First-principles data

tetragonal intermetallic Cu3Ag [I4/mmm, No. 139] was studied in HISS, where its unit cell volume equals 107.9 Å³ and its number of atoms in the cell equals 8.
rhombohedral indium gallium arsenide In3Ga4As7 [R3m, No. 160] was studied in GGA-PBE, where its unit cell volume (hexagonal axes, 42 atoms) equals 1104 Å³ and its volume per atom equals 26.28 Å³.
Within r2SCAN+rVV10, cubic cesium arsenide Cs3As [Pm-3m, No. 221] is found to have a unit cell volume (4 atoms) of 168.7 Å³.
Within GGA-PBE, rhombohedral cadmium chloride CdCl2 [R-3m, No. 166] is found to have a unit cell volume (hexagonal axes, Z = 3) of 267.3 Å³ and a volume per atom of 29.70 Å³.
monoclinic cesium indium oxide CsInO [C2/m, No. 12] was studied in r2SCAN+rVV10, where its unit cell volume (Z = 4) equals 324.4 Å³.
Within r²SCAN, monoclinic Hg4 S2 Sn1 Te3 [Cm, No. 8] is found to have a unit cell volume of 578.9 Å³ and a number of formula units Z of 2.
Within r2SCAN+D3(BJ)-ATM, trigonal tantalum niobium silver sulfide TaNbAgS4 [P3m1, No. 156] is found to have a unit cell volume (7 atoms) of 131.3 Å³.
monoclinic intermetallic Na6HgSn2 [C2/m, No. 12] was studied in GGA-PBEsol, where its unit cell volume (18 atoms) equals 509.4 Å³ and its volume per atom equals 28.30 Å³.
monoclinic intermetallic Cs4PtSn9 [P2/c, No. 13] was studied in r2SCAN+rVV10, where its unit cell volume (28 atoms) equals 1241 Å³.
Within r²SCAN, hexagonal lanthanum nickel boride LaNi3B2 [P6/mmm, No. 191] is found to have a unit cell volume (6 atoms) of 70.35 Å³.
Within r²SCAN, Ti4GeC3 MAX phase is found to have a unit cell volume (16 atoms) of 187.8 Å³.
cubic intermetallic Mg8Au6Al [Pm-3m, No. 221] was studied in r²SCAN, where its unit cell volume equals 276.0 Å³, its number of atoms in the cell equals 15 and its volume per atom equals 18.40 Å³.
Within revPBE, orthorhombic Bi1 In3 Se2 Te4 [Imm2, No. 44] is found to have a unit cell volume (Z = 2) of 637.0 Å³ and a volume per atom of 31.85 Å³.
Within GGA-PBEsol, monoclinic H1 O2 Sm1 [P2_1/m, No. 11] is found to have a unit cell volume (Z = 2) of 92.79 Å³.
Within mBEEF, rhombohedral Al4C3 [R-3m] is found to have a unit cell volume (hexagonal axes) of 237.5 Å³ and a number of formula units Z of 3.
Within DFT-LDA, orthorhombic cesium potassium arsenide CsKAs3 [Fmmm, No. 69] is found to have a unit cell volume of 1299 Å³, a number of formula units Z of 8 and a volume per atom of 32.48 Å³.